DFT results

Formula; Symmetry; Case; Functional; Result
PaSi3; Pm-3m, no. 221; compare: mixture; RPBE against the same mixture; energy in RPBE above the mixture of its competing phases -9 meV per atom
MoTaSe2S2; P-6m2, no. 187; -; r²SCAN; "width of the clear window above the lowest plasmon 0.10 eV; width of the hyperbolic range of photon energy 0.32 eV; chroma C* 5; lightness L* 66; redness a* -4; yellowness b* -3"